[CAM-B3LYP] AlGa₂Li₃O₆ (C2/m, #12): unit cell volume = 203.8 Å³, number of atoms in the cell = 24
[DFT (LDA)] GePTe₂Ti (R3m, #160): unit cell volume (hexagonal axes) = 332.9 Å³, number of formula units Z = 3
[DFT (r2SCAN)] Mg7BeSe8 (P3m1): unit cell volume (16 atoms) = 398.9 Å³
[MS-B86bl] CaGaN (P4/nmm, #129): unit cell volume (Z = 2) = 98.93 Å³, volume per atom = 16.49 Å³
[r2SCAN+rVV10] Cs₃PS₃ (R3m, #160): unit cell volume (hexagonal axes) = 686.3 Å³, number of formula units Z = 3, volume per atom = 32.68 Å³
[r2SCAN+D3] C-type yttrium oxide: unit cell volume = 1186 Å³, number of atoms in the cell = 80
[hybrid DFT (HSE06)] VSn2TaO8 (Immm): unit cell volume = 554.4 Å³, number of atoms in the cell = 48, volume per atom = 11.55 Å³
[MACE-MPA-0+D3(BJ) (machine-learned potential)] Be₂Na₂O₃ (P2₁/c, #14): unit cell volume = 126.6 Å³, number of atoms in the cell = 14, volume per atom = 9.043 Å³